Simulation summary

| Crystal | Space group | Theory | Compression modulus [GPa] |
|---|---|---|---|
| Ag2CuAsS4 | I-42m | r2SCAN+rVV10 | 69 |